DFT results

We ran DFT (r2SCAN) on the 99Ru Mössbauer resonance in orthorhombic W₃Ru₃Ir₂ intermetallic [Pmmm, no. 47] and found that its average isomer shift relative to Ru metal is -0.04 mm/s.